DFT results

| crystal | symmetry | theory | largest spin moment within a sphere without 4f moments [μB] |
|---|---|---|---|
| Nd4Mg3Co2 | #10 | DFT (r2SCAN) | 1.35 |